- Ti2N2O in C2/m: PBEsol cell volume (Z = 4) 213.7 Å³, volume per atom 10.69 Å³
- CaHf6Li18Mg2N24Zr6 in C2/m, monoclinic: r2SCAN cell volume (Z = 2) 1188 Å³
- MgSi2Y2 in P4/mbm, tetragonal: r2SCAN cell volume 217.7 Å³, number of formula units Z 2
- As4Ir4Se3Te in R3, rhombohedral: vdW-DF2 cell volume (hexagonal axes) 748.3 Å³, number of formula units Z 3, volume per atom 20.79 Å³
- Ca2GaO6Sb in R-3, rhombohedral: r2SCAN cell volume (hexagonal axes, Z = 3) 345.0 Å³, volume per atom 11.50 Å³
- B3Cd4GdO10 in Cm, monoclinic: revPBE+D3 cell volume 439.9 Å³, number of formula units Z 2, volume per atom 12.22 Å³
- ZrZn2Ge in I4/mmm: r2SCAN cell volume (16 atoms) 267.4 Å³
- InLa2Ni2 in P4/mbm, tetragonal: r2SCAN cell volume 225.3 Å³, number of formula units Z 2
- HgMg2SeTe3Zn in Pm, monoclinic: PBEsol cell volume 244.0 Å³, number of formula units Z 1
- Pb3Si in P3m1, trigonal: LAK cell volume (Z = 1) 154.8 Å³, volume per atom 38.71 Å³
- AlGe2P in R3m: r2SCAN cell volume (hexagonal axes, Z = 3) 261.6 Å³
- RaLa2CoO5 in Immm: r2SCAN+U cell volume 286.4 Å³, number of formula units Z 2, volume per atom 15.91 Å³
- As8SSe3 in P3m1, trigonal: PBE+D3(BJ) cell volume 251.0 Å³, number of formula units Z 1, volume per atom 20.91 Å³
- O6PbRe2 in P-31m, trigonal: PBEsol (remark: doubtful) cell volume 125.5 Å³, number of formula units Z 1
- Cl8Na6Sr in Fm-3m, cubic: r2SCAN+rVV10 cell volume 1432 Å³, number of formula units Z 4, volume per atom 23.87 Å³
- ordered Sn0.5Ge0.5As in I-42d, tetragonal: HSE06 cell volume 403.8 Å³, number of atoms in the cell 16
- ordered Sn0.5Si0.5O2 in C2, monoclinic: MACE-MPA-0+D3(BJ) (machine-learned potential) cell volume 425.9 Å³, number of atoms in the cell 24, volume per atom 17.75 Å³
- SrH2CdO2Cl2 in P3m1: r2SCAN cell volume (Z = 1) 132.7 Å³
- tetragonal yttrium niobate in I41/a, tetragonal: PBEsol cell volume 290.7 Å³, number of formula units Z 4
- Co5Ni3Mn2 in Amm2: SevenNet-l3i5 (machine-learned potential) cell volume (Z = 2) 213.9 Å³, volume per atom 10.70 Å³
- MgNd2O6Sn in P21/c, monoclinic: HSE06 cell volume 252.2 Å³, number of formula units Z 2, volume per atom 12.61 Å³
- defect chalcopyrite zinc thiogallate: PBE cell volume 303.1 Å³, number of atoms in the cell 14, volume per atom 21.65 Å³
- NiSiYb2 in R3m, rhombohedral: PBE cell volume (hexagonal axes) 296.3 Å³, number of atoms in the cell 12, volume per atom 24.69 Å³
- damiaoite (In2Pt): PBEsol cell volume (12 atoms) 262.6 Å³